Calculated properties

| Compound | Space group | Functional | Remark | Undoped conductivity over relaxation time (a, 900 K) [×10¹⁸ per Ω m s] | Undoped conductivity over relaxation time (c, 900 K) [×10¹⁸ per Ω m s] |
|---|---|---|---|---|---|
| K5CuSb2 | R-3m | r²SCAN + SOC | The undoped crystal's own electrons and holes change the coefficient by 10 μV/K or more up to 10¹⁸ per cm³ at 900 K, and the second set's often at heavier doping and lower temperature too. Those values hang on the gap, and on giving electrons and holes the same relaxation time. r2SCAN usually makes a gap too narrow. HSE06 gives these bands a gap of 1.34 eV | 0.0034 | 0.0038 |